1. Al2O3 (space group C2/m), Ca migration by the interstitial mechanism, θ-phase, charge +2: HSE06 E_m along [0 1 0] 0.81 eV